| Formula | Space group | Theory | Result | measured |
|---|---|---|---|---|
| C10H11ClN3O4P | P-1 | r2SCAN+rVV10 | energy above hull 351 meV/atom; cohesive energy 4.78 eV/atom; density 1.60 g/cm³ | - |
| trigonal Ag1 Br6 Na1 Pt1 | P-31c | r2SCAN+rVV10 | energy above hull 45 meV/atom; cohesive energy 2.81 eV/atom; density 5.56 g/cm³; formation energy with spin-orbit coupling -0.662 eV/atom | - |
| monoclinic Bi2 O4 Zn1 | C2/m | r2SCAN+rVV10 | energy above hull 57 meV/atom; cohesive energy 3.98 eV/atom; density 8.83 g/cm³; formation energy with spin-orbit coupling -1.264 eV/atom | - |
| tetragonal As1 Ca1 K1 | P4/nmm | r2SCAN+rVV10 | energy above hull 0.0 meV/atom; cohesive energy 3.10 eV/atom; density 2.60 g/cm³ | - |
| hexagonal Al1 Cs6 K3 Sb4 | P63/mmc | r2SCAN+rVV10 | energy above hull 0.0 meV/atom; cohesive energy 2.23 eV/atom; density 3.99 g/cm³; formation energy with spin-orbit coupling -0.638 eV/atom | - |
| monoclinic Ag1 Cl6 Hg1 Tl2 | C2/m | r2SCAN+rVV10 | energy above hull 42 meV/atom; cohesive energy 2.58 eV/atom; density 5.61 g/cm³; formation energy with spin-orbit coupling -0.888 eV/atom | - |
| triclinic C16H14Cu2I2S2 | P-1 | r2SCAN+rVV10 | energy above hull 194 meV/atom; cohesive energy 4.78 eV/atom; density 2.40 g/cm³; formation energy with spin-orbit coupling 0.038 eV/atom | - |
| monoclinic Br4 Cd1 Cs1 K1 | P21/m | r2SCAN+rVV10 | energy above hull 39 meV/atom; cohesive energy 2.88 eV/atom; density 3.86 g/cm³ | - |
| monoclinic Ba1 Ir1 O6 Sr2 | P21/c | r2SCAN | energy above hull 89 meV/atom; cohesive energy 5.20 eV/atom; density 6.38 g/cm³; formation energy with spin-orbit coupling -2.228 eV/atom | - |
| triclinic C34H24F6MnN4O8 | P-1 | r2SCAN+rVV10 | energy above hull 291 meV/atom; cohesive energy 5.19 eV/atom; density 1.76 g/cm³ | - |
| pyrochlore Lu2V2O7 | Fd-3m | r2SCAN+U | energy above hull 35 meV/atom; density 7.71 g/cm³ | - |
| monoclinic Cl6 Cr1 K2 Tl1 | P21/c | r2SCAN+U+rVV10 | energy above hull 30 meV/atom; density 3.31 g/cm³; formation energy with spin-orbit coupling -1.689 eV/atom | - |
| rhombohedral Cu2 Mg1 Rh4 S8 | R-3m | r2SCAN | energy above hull 59 meV/atom; cohesive energy 4.30 eV/atom; density 5.49 g/cm³ | - |
| Li2Fe2NpO6 | C2/m | r2SCAN+U | energy above hull 133 meV/atom; density 6.16 g/cm³; formation energy with spin-orbit coupling -2.341 eV/atom | - |
| Mg14ZnVO16 | P4/mmm | r2SCAN+U | energy above hull 25 meV/atom; density 3.94 g/cm³ | - |
| monoclinic I4 Mg1 Sn1 | C2/m | r2SCAN+rVV10 | energy above hull 16 meV/atom; cohesive energy 2.71 eV/atom; density 4.76 g/cm³; formation energy with spin-orbit coupling -0.837 eV/atom | - |
| trigonal Cl6 Ir1 Rb1 Tl1 | P312 | r2SCAN+rVV10 | energy above hull 107 meV/atom; cohesive energy 3.23 eV/atom; density 4.13 g/cm³; formation energy with spin-orbit coupling -1.152 eV/atom | - |
| Rb3MnGe2Br9 | P-3m1 | r2SCAN+U+rVV10 | energy above hull 33 meV/atom; density 4.09 g/cm³ | - |
| tetragonal Bi2CuO4 (copper bismuth oxide) | I4/mmm | r2SCAN+U | energy above hull 121 meV/atom; density 9.43 g/cm³; formation energy with spin-orbit coupling -0.977 eV/atom | Bi2CuO4 (kusachiite, P4/ncc): density 8.5 g/cm³ |
| PbCrF4 | I4/mcm | r2SCAN+U | energy above hull 38 meV/atom; density 6.08 g/cm³; formation energy with spin-orbit coupling -2.583 eV/atom | - |
| Cs2NaAmBr6 | Fm-3m | r2SCAN+rVV10 | energy above hull 3 meV/atom; cohesive energy 3.38 eV/atom; density 4.62 g/cm³; formation energy with spin-orbit coupling -1.971 eV/atom | - |
| trigonal Cl6 Cs1 Hg1 Ru1 | P312 | r2SCAN+rVV10 | energy above hull 62 meV/atom; cohesive energy 2.94 eV/atom; density 3.74 g/cm³; formation energy with spin-orbit coupling -1.150 eV/atom | - |
| monoclinic C9H6Cu3O9 | P21/m | r2SCAN+rVV10 | energy above hull 160 meV/atom; cohesive energy 5.15 eV/atom; density 2.80 g/cm³ | - |
| trigonal Br6 K1 Na1 Th1 | P-31c | r2SCAN+rVV10 | energy above hull 21 meV/atom; cohesive energy 3.85 eV/atom; density 3.92 g/cm³; formation energy with spin-orbit coupling -1.925 eV/atom | - |
| triclinic O9 P3 Rh1 | P-1 | r2SCAN | energy above hull 0.0 meV/atom; cohesive energy 5.17 eV/atom; density 3.13 g/cm³ | - |
| monoclinic Br8 Hg1 Rb1 V2 | C2/m | r2SCAN+U+rVV10 | energy above hull 174 meV/atom; density 4.23 g/cm³; formation energy with spin-orbit coupling -0.954 eV/atom | - |
| Cs6Po2O | P-3m1 | r2SCAN+rVV10 | energy above hull 0.0 meV/atom; cohesive energy 2.59 eV/atom; density 5.29 g/cm³; formation energy with spin-orbit coupling -1.165 eV/atom | - |
| orthorhombic As1 La6 P4 | Cmcm | r2SCAN+rVV10 | energy above hull 2 meV/atom; cohesive energy 5.54 eV/atom; density 5.39 g/cm³ | - |
| orthorhombic Cs1 Hf1 Na1 Se3 | Cmcm | r2SCAN+rVV10 | energy above hull 43 meV/atom; cohesive energy 4.32 eV/atom; density 4.98 g/cm³; formation energy with spin-orbit coupling -1.533 eV/atom | - |
| triclinic C14H13NO3S | P-1 | r2SCAN+rVV10 | energy above hull 205 meV/atom; cohesive energy 5.03 eV/atom; density 1.56 g/cm³ | - |
| monoclinic C10H16FeN6O2 | Cc | r2SCAN+rVV10 | energy above hull 307 meV/atom; cohesive energy 4.47 eV/atom; density 1.58 g/cm³ | - |
| monoclinic O14 P4 Sn3 Zn1 | P21/c | r2SCAN | energy above hull 88 meV/atom; cohesive energy 4.94 eV/atom; density 4.22 g/cm³; formation energy with spin-orbit coupling -2.001 eV/atom | - |